{"formula": "Al1 Ga1 Mg1 O4", "sg": "P4₁22, no. 91", "case": "T = 300 K", "xc": "r2SCAN", "third-order anharmonic force in classically sampled thermal configurations as a percent of the harmonic force": 14, "% of heat-carrying phonon scattering from 4ph processes": 2, "coherence contribution to lattice thermal conductivity in percent": 2}